DFT results

compound & symmetry & functional & result \\
\hline
ordered Si$_{0.5}$Ge$_{0.5}$ & Amm2 & PET-MAD-S 1.6 (machine-learned potential) & unit cell volume 342.2 Å³; number of atoms in the cell 16; volume per atom 21.39 Å³ \\
Ga$_3$CuP$_2$Se$_2$ & P-4m2 & SG4 & cell volume (8 atoms) 165.5 Å³ \\